Computed values

zincblende MgS, face: (0 0 1) by r2SCAN+rVV10 => minimum surface energy among terminations of the (001) plane 1.21 J m⁻²
Ruddlesden-Popper ZrSr2O4 by r2SCAN+rVV10 => minimum surface energy among terminations of the (001) plane 1.085 J m⁻²